DFT results

According to r2SCAN, SrAgBi (space group P-6m2) has a cell volume V of 93.43 Å³, a number of formula units Z of 1 and a volume per atom of 31.14 Å³.
At the SevenNet-l3i5 (machine-learned potential) level, Ge5 N8 Zr1 (space group R-3m) shows a cell volume V (hexagonal axes) of 460.4 Å³ and a number of formula units Z of 3.
At the HSE06 level, K2 Li2 Se1 Te1 (space group P4mm) shows a cell volume V of 163.1 Å³ and a number of formula units Z of 1.
At the EAM (force field) level, intermetallic Fe12CoNi3 (space group Pm-3m) shows a cell volume V (Z = 1) of 186.4 Å³.
At the r²SCAN+U+rVV10 level, C5H16N2O10Te2V2 (space group P-1) shows a cell volume V of 743.7 Å³ and a number of atoms in the cell of 74.
At the r2SCAN level, intermetallic CsNi3Ag5 (space group P3) shows a cell volume V of 866.5 Å³ and a number of atoms in the cell of 36.
At the r²SCAN+D3(BJ) level, C6H2Ga2Cl2O4 (space group P-1) shows a cell volume V of 205.3 Å³, a number of formula units Z of 1 and a volume per atom of 12.83 Å³.
At the SevenNet-0 (machine-learned potential) level, the lead zirconium tin oxide Pb2ZrSnO6 (space group Pmm2) shows a cell volume V (10 atoms) of 147.5 Å³.